Calculated properties

Br12In4Ti3 [Cm]
functional: r2SCAN+U+rVV10
enthalpy of formation: -1.14 eV atom⁻¹

F6FeW [Fm-3m]
functional: r²SCAN
enthalpy of formation: -2.50 eV atom⁻¹

BCr3Si5 [Cmcm]
functional: r²SCAN
enthalpy of formation: -0.24 eV atom⁻¹

MoO9TiW [P4mm]
functional: GGA-PBEsol
enthalpy of formation: -1.95 eV atom⁻¹

Ag2Al2La [I4/mmm]
functional: r²SCAN
enthalpy of formation: -0.38 eV atom⁻¹

AlCuIn4Te8 [P-42m]
functional: r²SCAN
enthalpy of formation: -0.45 eV atom⁻¹

cubic perovskite potassium manganese fluoride
functional: revTPSS
enthalpy of formation: -2.54 eV atom⁻¹

Rb6GeCl8 [R-3]
functional: r2SCAN+rVV10
enthalpy of formation: -2.00 eV atom⁻¹

BrGaS [Pca2_1]
functional: r2SCAN+rVV10
enthalpy of formation: -0.88 eV atom⁻¹

InNiPdSn [P4mm]
functional: rMS-RPBEl
remark: doubtful: it includes the strain energy of another functional's geometry
enthalpy of formation: -0.23 eV atom⁻¹

n = 2 Ruddlesden–Popper O7Sr3Ti2
functional: r2SCANh
enthalpy of formation: -3.42 eV atom⁻¹

Al3MnRu4 [Pmmm]
functional: r²SCAN
enthalpy of formation: -0.58 eV atom⁻¹

Cu3La2Ru [Cm]
functional: r²SCAN
enthalpy of formation: -0.13 eV atom⁻¹

HgSe2Zn [Pmn2_1]
functional: r2SCAN+rVV10
enthalpy of formation: -0.52 eV atom⁻¹

Co5Ni2Si2Ge2 [P3m1]
functional: r²SCAN
enthalpy of formation: -0.19 eV atom⁻¹

BSe4Tl [C2/c]
functional: r2SCAN+rVV10
enthalpy of formation: -0.23 eV atom⁻¹

SnSrTe2 [Pmn2_1]
functional: r²SCAN
enthalpy of formation: -1.12 eV atom⁻¹

Ag3Al5 [C2/m]
functional: r²SCAN
enthalpy of formation: 0.00 eV atom⁻¹

AuCu4Pd [F-43m]
functional: r²SCAN
enthalpy of formation: -0.03 eV atom⁻¹

NbRuSe4 [C2/m]
functional: r2SCAN+rVV10
enthalpy of formation: -0.75 eV atom⁻¹

Mg2S3SeZn2 [R3m]
functional: PET-OMAD-S (machine-learned potential)
enthalpy of formation: -1.07 eV atom⁻¹

Mo3Nb2Ta4W3 [I4/mmm]
functional: GGA-PBEsol
enthalpy of formation: -0.13 eV atom⁻¹

F6Fr2LuRb [Fm-3m]
functional: r²SCAN
enthalpy of formation: -3.54 eV atom⁻¹

CaK2Se4Ti [P1]
functional: PET-OMat-S (machine-learned potential)
enthalpy of formation: -1.37 eV atom⁻¹